Simulation summary

KNaGa2Ti4O12 (space group C2/c, monoclinic) was studied in r²SCAN+rVV10, where its calculated density equals 3.85 g cm⁻³, its E_hull (compound itself excluded from the hull) equals 44 meV per atom and its cohesive energy of the solid equals 5.96 eV atom⁻¹. CuPt-ordered GaAlAs2 (space group R3m) was studied in r²SCAN+rVV10, where its calculated density equals 4.52 g cm⁻³, its E_hull (compound itself excluded from the hull) equals 3 meV per atom and its cohesive energy of the solid equals 3.75 eV atom⁻¹. CdGaPS (space group R3m) was studied in r2SCAN meta-GGA, where its calculated density equals 4.31 g cm⁻³, its cohesive energy of the solid equals 2.91 eV atom⁻¹ and its DOS at the Fermi level equals 0.179 per eV per atom. Within r2SCAN meta-GGA, HfTiNS (space group P6_3mc, hexagonal) is found to have a calculated density of 8.481 g cm⁻³, an avg. NN distance rNN of 2.273 Å, a lattice parameter a of 3.290 Å, a unit cell dimension c of 11.38 Å and a ⟨dNN⟩ (N site, 6-fold coordination) of 2.191 Å. Within r²SCAN+U, W4B6O15 (space group R3, rhombohedral) is found to have a calculated density of 5.83 g cm⁻³ and an E_hull (compound itself excluded from the hull) of 84 meV per atom. ordered HgSe0.25S0.75 (space group Pmn2_1, orthorhombic) was studied in r²SCAN+rVV10, where its calculated density equals 7.68 g cm⁻³, its E_hull (compound itself excluded from the hull) equals 42 meV per atom, its cohesive energy of the solid equals 2.07 eV atom⁻¹ and its DOS at the Fermi level equals 0.00 per eV per atom. Within r2SCAN meta-GGA, Fe3Ge (space group Pm-3m) is found to have a calculated density of 8.11 g cm⁻³, an E_hull (compound itself excluded from the hull) of -17 meV per atom, a cohesive energy of the solid of 4.54 eV atom⁻¹ and a DOS at the Fermi level of 0.35 per eV per atom. Bi2TaO5F (space group Pca2_1, orthorhombic) was studied in r2SCAN meta-GGA, where its calculated density equals 9.47 g cm⁻³. CuPtO3 (space group Cmmm) was studied in r2SCAN meta-GGA (remark: elastically unstable), where its calculated density equals 9.45 g cm⁻³. NiMnRuO4 (space group Imma, orthorhombic) was studied in r²SCAN+U, where its calculated density equals 5.89 g cm⁻³ and its E_hull (compound itself excluded from the hull) equals 27 meV per atom. GeCl3 (space group R-3c, rhombohedral) was studied in r2SCAN meta-GGA, where its calculated density equals 3.06 g cm⁻³, its E_hull (compound itself excluded from the hull) equals 281 meV per atom, its cohesive energy of the solid equals 2.67 eV atom⁻¹ and its DOS at the Fermi level equals 0.40 per eV per atom. Within r2SCAN meta-GGA, Ni5Os2 (space group C2/c, monoclinic) is found to have a calculated density of 13.92 g cm⁻³, an E_hull (compound itself excluded from the hull) of 113 meV per atom, a cohesive energy of the solid of 5.53 eV atom⁻¹ and a DOS at the Fermi level of 0.89 per eV per atom. a-InSbSe (atomic ratio In:Sb:Se = 15:5:80) was studied in r²SCAN+rVV10 (remark: a learned potential made the glass), where its mass density (ρ) equals 4.879 g cm⁻³, its modulus of elasticity equals 20.245 GPa, its average number of nearest neighbors per atom equals 2.833, its mean bond length ⟨d⟩ equals 2.591 Å and its formation energy per atom equals -0.175 eV atom⁻¹. Within r2SCAN meta-GGA, LaCo6Sn4 (space group P-6m2, hexagonal) is found to have a calculated density of 8.28 g cm⁻³. Within r2SCAN meta-GGA, Tl4TiO4 (space group P2_1/m, monoclinic) is found to have a calculated density of 7.68 g cm⁻³, an E_hull (compound itself excluded from the hull) of 16 meV per atom and a cohesive energy of the solid of 4.30 eV atom⁻¹. Within r2SCAN meta-GGA, LuNiSn (space group Pnma) is found to have a calculated density of 10.16 g cm⁻³, an E_hull (compound itself excluded from the hull) of -47 meV per atom, a cohesive energy of the solid of 4.74 eV atom⁻¹ and a DOS at the Fermi level of 0.45 per eV per atom.